DFT results

YAlSe3 in Ama2 by r2SCAN+rVV10 => magnetic moment 0.00 μB/formula unit
AgCuGaAlTe4 in I-4 by HSE => magnetic moment 0.00 μB/formula unit
FeCoPt2Ni2 in P-6m2 by GGA-PBEsol (remark: another spin order may be lower) => magnetic moment 6.81 μB/formula unit
CaBiScTiO6 in R3 by r²SCAN => magnetic moment 0.00 μB/formula unit
Nb2V4O9 in P1 by r²SCAN => magnetic moment 0.00 μB/formula unit
Ag5Sb2Ni3O10 in P-1 by PBE+U (remark: another spin order may be lower) => magnetic moment 2.10 μB/formula unit
copper(II) hydroxyfluoride in P2_1 by r2SCAN+rVV10 => magnetic moment 0.00 μB/formula unit
MgHfIr2Sb2 in P-4m2 by r²SCAN => magnetic moment 0.00 μB/formula unit
K3PaV2Se6 in C2/m by r2SCAN+rVV10 => magnetic moment 0.00 μB/formula unit
Sr2CaNpN4 in Fmm2 by r²SCAN => magnetic moment 0.00 μB/formula unit
V4O4(OH) in P1 by r2SCAN+U => magnetic moment 0.00 μB/formula unit
Al2SeO6 in P-31m by r²SCAN => magnetic moment 0.00 μB/formula unit
TiNbB4 in Immm by r²SCAN => magnetic moment 0.00 μB/formula unit
americium(III) oxychloride in P4/nmm by GGA-PBEsol => magnetic moment 6.0 μB/formula unit
CaAl2Se2S2 in Cccm by r2SCAN+rVV10 => magnetic moment 0.00 μB/formula unit
Y8RuPd2 in C2/m by r²SCAN => magnetic moment 0.50 μB/formula unit
RuRh3P3 in Pnma by r²SCAN => magnetic moment 0.00 μB/formula unit
ZnRe2O8 in P-3m1 by r2SCAN+rVV10 => magnetic moment 0.00 μB/formula unit
HfV3C in Pnma by r²SCAN => magnetic moment 0.00 μB/formula unit
TiVO4 in P21/m by GGA-PBE => magnetic moment 1.00 μB/formula unit
Ra2P2S6 in P2_1/c by r2SCAN+rVV10 => magnetic moment 0.00 μB/formula unit
InNbS2 in P-6m2 by r²SCAN => magnetic moment 0.00 μB/formula unit
NbP2Se6 in P1 by r2SCAN+rVV10 => magnetic moment 1.00 μB/formula unit
MgFeRhPt in F-43m by HSE => magnetic moment 4.99 μB/formula unit